Computed values

We ran GGA-PBEsol on B2 caesium bromide and found that its cell volume V is 75.93 Å³, its number of formula units Z is 1 and its volume per atom is 37.96 Å³.
When PtInPb (space group Imma) is calculated with DFT-LDA, the cell volume V is 258.5 Å³ and the number of atoms in the cell is 12.
We ran GGA-PBEsol on Ca₃MnReSe₇ (space group I4mm, No. 107) and found that its cell volume V is 574.3 Å³ and its number of formula units Z is 2.
When thallium lead trichloride (TlPbCl₃) (space group Cmcm, No. 63) is calculated with r²SCAN+rVV10, the cell volume V (Z = 4) is 598.8 Å³.
We ran r2SCAN meta-GGA on YScO₂Se (space group P3m1, No. 156) and found that its cell volume V (5 atoms) is 79.20 Å³.
We ran r2SCAN meta-GGA on ordered In₀.₄Al₀.₆P (space group Cmc2₁, No. 36) and found that its cell volume V is 898.0 Å³ and its number of atoms in the cell is 40.
When HfZrNiSi₃ (space group Pm, No. 6) is calculated with MACE-MPA-0 (machine-learned potential), the cell volume V (6 atoms) is 96.93 Å³ and the volume per atom is 16.16 Å³.
We ran r²SCAN+U on Cr₃TeO₈ (space group P6₃mc, No. 186) and found that its cell volume V is 270.7 Å³ and its number of formula units Z is 2.
We ran GGA-PBEsol on ordered CsCl₀.₂Br₀.₈ (space group I4/m, No. 87) and found that its cell volume V (20 atoms) is 906.7 Å³.
When carborundum (SiC) (space group P6₃/mmc, No. 194) is calculated with PBE+D3(BJ), the cell volume V (4 atoms) is 33.21 Å³.
We ran MACE-MPA-0 (machine-learned potential) on diiron silicide (Fe₂Si) (space group P3̄m1, No. 164) and found that its cell volume V is 65.78 Å³ and its number of formula units Z is 2.
When Mg₂In₄AlZnSn₄ (space group I222, No. 23) is calculated with HSE06 hybrid DFT, the cell volume V (24 atoms) is 601.1 Å³.
We ran PET-MAD-S 1.6 (machine-learned potential) on CsSbTe₂ (space group R3m, No. 160) and found that its cell volume V (hexagonal axes) is 480.6 Å³, its number of atoms in the cell is 12 and its volume per atom is 40.05 Å³.
We ran SCAN on L10 AuCu and found that its cell volume V (2 atoms) is 28.29 Å³.
When Ca₄MgFe₈O₁₇ (space group C2, No. 5) is calculated with r²SCAN+U, the cell volume V is 701.4 Å³, the number of atoms in the cell is 60 and the volume per atom is 11.69 Å³.
When RbCuSb₂Te₄ (space group Cmcm, No. 63) is calculated with r2SCAN meta-GGA, the cell volume V (32 atoms) is 1058 Å³ and the volume per atom is 33.07 Å³.